Computed values

r2SCAN+rVV10 run on monoclinic TlMn2Se4 (P2/m, No. 10) finished: centroid of the occupied Se 4p PDOS (E_F = 0) = -3.18 eV
HSE06 run on monoclinic C14H4N2O8Pb2 (C2/c, No. 15) finished: theoretical band-gap energy = 3.22 eV
r2SCAN run on orthorhombic Nd2Pt4Al3 (Cmce, No. 64) finished: formation energy = -1.19 eV atom⁻¹
r2SCAN run on hexagonal La2Pd6Sb3 (P-62m, No. 189) finished: imaginary part of the dielectric constant due to interband transitions at 3 eV = 10, imaginary part of the dielectric constant due to interband transitions at 5 eV = 6.3
r2SCAN run on monoclinic La2Rh2In3 (C2/m, No. 12) (remark: metallic, and in good metals electrons carry most of the heat) finished: Pugh's ratio B/G = 3.05, longitudinal sound velocity v_L = 3.75 km/s, speed of sound (transverse waves) = 1.79 km/s, Debye-averaged speed of sound = 2.01 km/s, T_Debye = 209 K, lower limit of lattice thermal conductivity = 0.50 W/(m·K)
PBEsol run on tetragonal Rh4CuZnGa2 (P4/mmm, No. 123), Pb replacing Ga (PbGa) (site 2 of 2), on 1 of 8 sublattice sites finished: ΔE_sub = 1.83 eV
r2SCAN+rVV10 with HSE06 band edges run on tetragonal Ag2GaAlSe4 (I-4, No. 82), Se vacancy (VSe) finished: transition level (+2/0) above E_v = 0.40 eV, transition level (+2/0) below E_c = 1.48 eV, acceptor level (0/-1) above E_v = 1.47 eV, acceptor level (0/-1) below E_c = 0.41 eV
SevenNet-0 (machine-learned potential) run on Ca4PBiO (I4mm) finished: mean atomic volume = 24.9 Å³ per atom
MACE-MPA-0 (machine-learned potential) run on Y6Ga2O (Fm-3m) finished: v_L (polycrystal) = 4.465 km/s, shear sound speed (polycrystalline) = 2.440 km/s, θ_D from elastic constants = 280.5 K
r2SCAN run on ScSe (P63/mmc) finished: compression modulus = 87 GPa
N12 run on Zr3C2P (P63/mmc) finished: N(E) within ~0.4 eV of E_F = 0.287 states/eV per atom
r2SCAN run on orthorhombic Pd3Au3Al (Cmmm, No. 65) finished: total DOS at the Fermi energy calculated with SOC = 0.29 per eV per atom
HSE06 run on rhombohedral Mg3Hg2SeTe4 (R3m, No. 160), +2% (0001) biaxial strain finished: theoretical band-gap energy = 1.13 eV
TM run on orthorhombic ordered Ba0.5Ca1.5Ge(110) slab (Pmc21, No. 26), 8.6 Å thick film finished: theoretical band-gap energy = 0.22 eV
HSE12 run on trigonal MgScTi (P3m1, No. 156), same cell size and shape as MgScZr finished: N(E) within ~0.2 eV of E_F = 0.631 states/eV per atom, mean Fermi velocity ⟨v_F⟩ = 2.827 10⁵ m/s
r2SCAN run on orthorhombic ScCoIr2B2 (Cmmm, No. 65) finished: theoretical band-gap energy = 0.00 eV